Computed values

Formula & Space group & Theory & Absolute value of the spin moment μS at the Pd site (SOC included) [μ_B] \\
\hline
orthorhombic PdSbO₄ & Pnc2 & DFT-r2SCAN & 0.57 \\